DFT results

Calculations on TiPdAu6 (C2/m) with r²SCAN yield a nearest neighbours (Au–Au) of 2.83 Å, a nearest neighbours (Ti–Au) of 2.84 Å and a nearest neighbours (Pd–Au) of 2.87 Å. Calculations on Ti4Rh3Cu4 (Immm) with r²SCAN yield a nearest neighbours (Cu–Cu) of 2.54 Å, a nearest neighbours (Ti–Cu) of 2.60 Å and a nearest neighbours (Ti–Rh) of 2.60 Å. Calculations on NiV2O4(SeO3)2 (P-1) with r²SCAN+U yield a nearest neighbours (V–O) of 1.63 Å, a nearest neighbours (Se–O) of 1.66 Å and a nearest neighbours (Ni–O) of 2.05 Å. Calculations on La3Ni3In8 (C2/m) with r²SCAN yield a nearest neighbours (Ni–In) of 2.55 Å and a nearest neighbours (La–In) of 3.23 Å. Calculations on Mg2Pb (magnesium plumbide) (Pnma) with r²SCAN yield a nearest neighbours (Mg–Pb) of 2.84 Å. Calculations on half-Heusler ZrPdPb (F-43m) with r²SCAN yield a nearest neighbours (Pd–Pb) of 2.79 Å and a nearest neighbours (Zr–Pd) of 2.79 Å. Calculations on Sr2BiAuO6 (C2/m) with r²SCAN yield a nearest neighbours (Au–O) of 1.99 Å, a nearest neighbours (Bi–O) of 2.04 Å and a nearest neighbours (Sr–O) of 2.45 Å. Calculations on NH2TeF5 (P21) with r²SCAN+rVV10 yield a nearest neighbours (N–H) of 1.02 Å and a nearest neighbours (Te–F) of 1.85 Å. With r²SCAN, we obtain for Hf3Ti3In2 (Pmmm) a nearest neighbours (Hf–Ti) of 2.97 Å, a nearest neighbours (Ti–In) of 3.00 Å and a nearest neighbours (Hf–In) of 3.06 Å. Calculations on CrV2Te4 (Cm) with r²SCAN yield a nearest neighbours (Cr–Te) of 2.72 Å and a nearest neighbours (V–Te) of 2.74 Å. With r²SCAN, we obtain for Y3CP (Cmcm) a nearest neighbours (Y–C) of 2.48 Å and a nearest neighbours (Y–P) of 2.84 Å. With r²SCAN, we obtain for PbYbF5 (C2/c) a nearest neighbours (Yb–F) of 2.21 Å and a nearest neighbours (Pb–F) of 2.56 Å.